First-principles data

| compound | space group | case | theory | result |
|---|---|---|---|---|
| NbSiSb | #129 | - | DFT (r2SCAN) | net magnetic moment 0.00 μB per atom |
| lanthanum aluminum oxide (La3AlO6) | #36 | antisite aluminum on the lanthanum sublattice (AlLa), site 8b at 0.19 0.39 0.04, in the growth that favours it most | r2SCAN with HSE06 band edges | formation energy with Fermi level in mid gap 2.61 eV |